Simulation summary

chalcopyrite CdGeP2 in I-42d | M06-SX | calculated minimum direct energy gap: 1.832 eV [lab value: band gap = 1.72 eV (chalcopyrite, 298 K, direct)]
MgPdTe in F-43m | DFT-HSE06 (remark: doubtful: it includes the strain energy of another functional's geometry) | enthalpy of formation: -0.9 eV/atom
CoPt₄Ni in P4/mmm, +2.25% [100] uniaxial strain | DFT-PBEsol | mean atomic volume: 14 A^3/atom
AgBiS₂ in R-3m | DFT-r2SCAN | NN Ag–S separation: 2.79 angstrom | NN Bi–S separation: 2.84 angstrom
Pd6In2B in Fm-3m, (111) surface, sites: 1 | RPA, on RPBE's structures | carbon adsorption energy in the random phase approximation: 3.77 eV | ΔE_ads of CH₃ at the RPA level: 0.48 eV | RPA adsorption energy of C relative to that of CH₃: 3.29 eV
In₂CrSnBr₆ in P-1 | DFT-HSE06 | largest unsigned sphere-projected magnetic moment among chromium sites: 3.54 μB
VNi₂Ga/ZnO(0001) interface | DFT-r2SCAN | interfacial energy: 0.09 J/m²
C2/c Li3TaO4(001) on I-4 ZnIn2Se4(100) | r2SCAN+rVV10 with HSE06 band edges | Ev(Li₃TaO₄) - Ev(ZnIn₂Se₄): -0.619 eV | Ec(Li₃TaO₄) - Ec(ZnIn₂Se₄): 3.72 eV